formula & functional & result \\
\hline
[Mg(SiF$_6$)(pyrazine)2]_n (ε = +1.5%) & the DFT code (rVV10) & pore limiting diameter (PLD) 3.68 Å; binding energy of CO$_2$ 48.0 kJ mol⁻¹; binding energy of C$_2$H$_2$ 53.2 kJ mol⁻¹ \\
Cd(pyrazine)(triazine)NbOF5 at +2% strain & r²SCAN-D4 geometry with van der Waals radii & pore limiting diameter (PLD) 4.17 Å \\